First-principles data

According to r2SCAN+U, Mo$_2$O$_3$ in R$\bar{3}$c has a largest atomic moment of 1.70 μB, a magnetisation of 0.00 T and a lead of parallel spins over the best other order of -203 meV per magnetic atom. According to r2SCAN, S$_4$Zr$_3$(201) surface in Cmmm has a surface energy of 0.61 J/m². At the r2SCAN level, Al$_3$O$_5$Zn in P2$_1$/m shows a formation energy of -2.89 eV per atom. At the r2SCAN+rVV10 level, Ca2AlO3Cl in P4/nmm shows a field gradient Vzz (Al) of 1.36 ×10²¹ V/m², a field gradient's asymmetry (Al) of 0.00, a quadrupole coupling size (Al) of 4.83 MHz, a highest NQR line (Al) of 1.45 MHz, a field gradient Vzz (Cl) of -0.34 ×10²¹ V/m² and a field gradient's asymmetry (Cl) of 0.00. At the r2SCAN level, Al$_3$IrTa$_2$ in R$\bar{3}$m shows a mean energy of a set of vacancies of 2.30 eV. At the HISS level, La$_4$Ni$_3$O$_8$ in I4/mmm shows a largest spin moment on one atom of 0.793 μB. According to rVV10, MgZnPt6 in Fm-3m (-2.4% biaxial strain in the (111) plane) has a density of states within about 0.2 eV of the Fermi level of 0.924 states/eV per atom, an energy relative to the unstrained cell of 21.28 meV/atom and a mean in-plane stress, positive in tension of -9.632 GPa. According to rSCAN, alpha-B in R-3m (at 10 GPa) has a computed smallest direct gap of 1.834 eV. Measurements on B (amorphous) find a smallest direct gap of 1.38 eV (film, from spectral dependence of imaginary permittivity, optical constants).